Calculated properties

formula; symmetry; theory; result
niobium phosphide; I4₁md, No. 109; PBE; "cell volume 128.3 Å³; number of formula units Z 4"
Cs₂YbBr₂F₂; I4/mmm, No. 139; r²SCAN+rVV10; "cell volume 395.5 Å³; number of formula units Z 2; volume per atom 28.25 Å³"
Zr₂SnGeO₈; I4̄2m, No. 121; PBEsol; "cell volume 261.2 Å³; number of formula units Z 2; volume per atom 10.88 Å³"
B1 lanthanum nitride; -; MACE-MPA-0 (machine-learned potential); "cell volume 149.0 Å³; number of formula units Z 4"
K2LaRuO6; Fm-3m; r2SCAN; "cell volume 611.6 Å³; number of formula units Z 4"
Cd2Mg3ZnTe6; P1; PBEsol; cell volume (Z = 1) 391.7 Å³
In₂AlAs₂Sb; I4̄m2, No. 119; PBEsol; "cell volume (12 atoms) 338.9 Å³; volume per atom 28.24 Å³"
Mg₃ZnS₃Se; Pmm2, No. 25; PET-MAD-S 1.6 (machine-learned potential); "cell volume 181.5 Å³; number of formula units Z 1; volume per atom 22.69 Å³"
Al2NP; P-4m2; PBEsol; "cell volume (Z = 1) 59.03 Å³; volume per atom 14.76 Å³"
La₃Bi₂S; P3̄m1, No. 164; r2SCAN; "cell volume 197.2 Å³; number of formula units Z 1; volume per atom 32.86 Å³"
BaAu₂InSn; P4/nmm, No. 129; r2SCAN; "cell volume (10 atoms) 265.8 Å³; volume per atom 26.58 Å³"
KSrSc₆Au₈Ge₈; P31m, No. 157; r2SCAN; cell volume (72 atoms) 1472 Å³
AgInSeS; Cc, No. 9; r²SCAN+rVV10; "cell volume 412.3 Å³; number of formula units Z 4"
GdBi₈Ge₇SbTe₁₉; Cm, No. 8; r²SCAN+rVV10; "cell volume (Z = 2) 2285 Å³; volume per atom 31.74 Å³"
Sc₂Rh₄CuPtB₂; I4/mmm, No. 139; PET-MAD-S 1.6 (machine-learned potential); "cell volume 274.3 Å³; number of formula units Z 2"
RhSbTe; P2₁3, No. 198; r2SCAN; cell volume (Z = 4) 268.1 Å³
wurtzite AlN; P63mc; LDA; cell volume (Z = 2) 41.08 Å³
PtMo₂Se₄Te₂; P6̄m2, No. 187; rev-vdW-DF2; cell volume (Z = 1) 203.9 Å³
Mg2GaB; P-3m1; r2SCAN; "cell volume (Z = 2) 126.1 Å³; volume per atom 15.76 Å³"
HgAg₃; Pm3̄m, No. 221; PBE; "cell volume 75.44 Å³; number of atoms in the cell 4; volume per atom 18.86 Å³"
Ag₂HgGeSe₄; I4̄, No. 82; r²SCAN+rVV10; cell volume (Z = 2) 418.6 Å³
Pt2Te2Se5S3; P1; HSE06+D3(BJ); "cell volume 264.0 Å³; number of formula units Z 1"
Al3Ge; Pm-3m; r²SCAN+D3(BJ); "cell volume 64.75 Å³; number of atoms in the cell 4; volume per atom 16.19 Å³"
RbK₂Cu₃AsP; R3m, No. 160; PBEsol; "cell volume (hexagonal axes) 568.5 Å³; number of atoms in the cell 24"
K₃PtO₂; P4₂/mnm, No. 136; SevenNet-0 (machine-learned potential); cell volume (Z = 2) 273.9 Å³
Nb₂TeSe₃; P3m1, No. 156; r²SCAN+D3(BJ); "cell volume 138.3 Å³; number of atoms in the cell 6"
ScCoNi; P3m1, No. 156; r2SCAN; cell volume (12 atoms) 163.0 Å³
Pb2CdTe3; Immm; PET-OMat-S (machine-learned potential); cell volume (Z = 2) 398.9 Å³
Hf4Hg3TlN2; P-3m1; r2SCAN; "cell volume (20 atoms) 356.6 Å³; volume per atom 17.83 Å³"
C₈O₄Te₂; Pnnm, No. 58; r²SCAN+D3(BJ); cell volume (28 atoms) 452.2 Å³
GaS; P-6m2; r²SCAN+D3(BJ); "cell volume 171.5 Å³; number of atoms in the cell 8"
Li₂Mg₄Pd₄GeSb₃; Cmm2, No. 35; r²SCAN+rVV10; "cell volume 501.8 Å³; number of atoms in the cell 28"